DFT results

At the r²SCAN level, VIr7 (Fm-3m, No. 225) shows a volume-normalized absorption cross section of a small nanosphere in water (400–700 nm) of 7.0 μm²/μm³ and a volume-normalized absorption cross section of a small nanosphere in water (700–1350 nm) of 2.4 μm²/μm³.
At the r²SCAN level, Ba3Cu2Zn2P4 (P-3m1, No. 164) shows a mean net atomic charge of Ba from Bader analysis of 1.30 e, a mean net atomic charge of Cu from Bader analysis of -0.01 e, a mean net atomic charge of Zn from Bader analysis of 0.62 e and a mean net atomic charge of P from Bader analysis of -1.29 e.
At the OFR2 level, Hf2Zr3N4 (P-3m1, No. 164) shows an E_f of -1.80 eV per atom.
According to r²SCAN, AlTiVO6 (P42nm) has an energy spacing of the two uppermost valence bands of 0.22 eV.
At the PBEsol level, NiMgGe (P4/nmm) shows a ρ0 × λ (∥ c) of 11.10 10⁻¹⁶ Ω m².
According to r²SCAN, Sr2MgNi3As4 (P-4m2, No. 115) has a R(450 nm) of 33 %, a R(550 nm) of 22 %, a R(633 nm) of 31 % and a R(650 nm) of 35 %.
At the r²SCAN level, PtGaCrO6 (P4_2nm, No. 102) shows a 298 K rms displacement ⟨u_c²⟩^(1/2) of oxygen atoms of 0.059 Å and a square root of the mean-square displacement (MSD) of O along an axis normal to c at 298 K of 0.070 Å.
According to r²SCAN, Ba5Rh2Ag (I4/mcm, No. 140) has a stiffness coefficient c11 of 33.9 GPa, a stiffness coefficient c12 of 15.8 GPa, a stiffness coefficient c13 of 18.1 GPa, a stiffness coefficient c33 of 25.7 GPa, a stiffness coefficient c44 of 5.9 GPa and a stiffness coefficient c66 of 5.2 GPa.
At the Meep, on r2SCAN+rVV10 with the gap of HSE06 level, SrIn2As2 (P6_3/mmc, No. 194) shows an extinction ratio of the wire-grid polariser at a wavelength of 193 nm of 13.4 dB and a wire-grid transmittance T at λ = 193 nm of 30 %.
At the LDA level, Y2NiSi2(001) surface (C2/m, No. 12) (thickness t = 8.8 Å) (remark: doubtful: it includes the strain energy of another functional's geometry) shows a surface energy per unit area of 1.54 J m-2.
At the r²SCAN level, NiAsS (P2_1/c, No. 14) shows a nickel electric field gradient (Vzz) of 2.05 ×10²¹ V/m², a Ni quadrupolar asymmetry parameter ηQ of 0.45, a magnitude of the Ni quadrupole coupling constant of 8.02 MHz, a highest zero-field quadrupole resonance frequency of the Ni nuclei of 4.15 MHz, an arsenic electric field gradient (Vzz) of 19.7 ×10²¹ V/m² and an As quadrupolar asymmetry parameter ηQ of 0.38.
According to the study of a defect (r2SCAN, against HSE06's band edges), a Mg dopant on a Si site in SiO2 (Ibam, No. 72) has a defect formation energy at mid-gap under the most favorable growth conditions of 3.33 eV.